DFT results

Task: estimate the SevenNet-0 (machine-learned potential) result for YGaH6 (Fm-3m).
Answer: unit cell volume (32 atoms) 441.9 Å³

Task: estimate the DFT (PBEsol) result for CuAlS2 (copper aluminum disulfide) (P3m1).
Answer: conventional cell volume 72.92 Å³ and number of atoms in the cell 4

Q: What does DFT (PBE) give for Ag3NbS4 (P-43m)?
A: The volume of the conventional unit cell (8 atoms) is 228.9 Å³ and the volume per atom is 28.61 Å³.

Q: What does DFT (PBEsol) give for LiYSe2 (R-3m)?
A: The volume of the conventional unit cell (hexagonal axes) is 267.0 Å³ and the number of formula units Z is 3.

Q: What does MACE-MPA-0 (machine-learned potential) give for Zr6C3O2 (C2/m)?
A: The volume of the conventional unit cell (Z = 2) is 306.3 Å³.

Task: estimate the r2SCAN+rVV10 result for GdBi17Te17Se18S (Cm).
Answer: conventional cell volume (108 atoms) 3471 Å³

Q: What does DFT (PBEsol) give for Cs2CoSeSF (P3m1)?
A: The cell volume V (Z = 1) is 133.6 Å³.

Task: estimate the r2SCAN+rVV10 result for Cs2LuInCl6 (I4/m).
Answer: unit cell volume 670.4 Å³ and number of formula units Z 2

Q: What does PET-OMat-S (machine-learned potential) give for Fe2Pt2SnSb (R3m)?
A: The unit-cell volume (hexagonal axes, Z = 3) is 352.4 Å³.

Task: estimate the DFT (PBE) result for Ba2TiSnO6 (Amm2).
Answer: volume of the unit cell 281.0 Å³, number of formula units Z 2 and volume per atom 14.05 Å³

Task: estimate the vdW-DF-cx result for matlockite-type barium fluorochloride (P4/nmm).
Answer: unit cell volume 136.4 Å³ and number of atoms in the cell 6

Q: What does DFT (PBEsol) give for TaW3Nb (Fmm2)?
A: The conventional cell volume is 326.1 Å³, the number of atoms in the cell is 20 and the volume per atom is 16.30 Å³.

Task: estimate the DFT (PBEsol) result for Sn4S2SeTe (R3m).
Answer: unit cell volume (hexagonal axes) 624.8 Å³ and number of formula units Z 3

Q: What does SevenNet-l3i5 (machine-learned potential) give for EuAuAg (C2/m)?
A: The unit cell volume (12 atoms) is 295.5 Å³.

Task: estimate the PBE+D3(BJ) result for ordered SnSe0.75S1.25 (Cm).
Answer: volume of the conventional unit cell 566.4 Å³, number of atoms in the cell 24 and volume per atom 23.60 Å³

Q: What does r2SCAN+D3(BJ) give for hexagonal gallium telluride?
A: The cell volume V (8 atoms) is 243.8 Å³.

Q: What does DFT (PBEsol) give for Cd3MgTe4 (Cmmm)?
A: The unit cell volume is 429.5 Å³ and the number of formula units Z is 2.

Task: estimate the optB86b-vdW result for Ag7PbP3S12 (P21/c).
Answer: cell volume 1961 Å³ and number of formula units Z 4

Task: estimate the r2SCANh result for LuAuO2 (R-3m).
Answer: unit cell volume (hexagonal axes) 187.1 Å³ and number of atoms in the cell 12

Q: What does MACE-MPA-0 (machine-learned potential) give for Sn3SiO8 (P2/m)?
A: The cell volume V is 136.6 Å³ and the number of formula units Z is 1.

Task: estimate the r2SCAN+D4 result for Sb2OSe2 (C2/m).
Answer: unit cell volume 482.8 Å³, number of atoms in the cell 20 and volume per atom 24.14 Å³

Task: estimate the HSE06 hybrid DFT result for half-Heusler NbIrGe.
Answer: unit-cell volume 212.0 Å³ and number of formula units Z 4

Task: estimate the DFT-LDA result for rock-salt germanium telluride.
Answer: unit-cell volume (8 atoms) 203.2 Å³

Q: What does HSE06 hybrid DFT give for RbLiCrO4 (P63)?
A: The cell volume (14 atoms) is 234.0 Å³.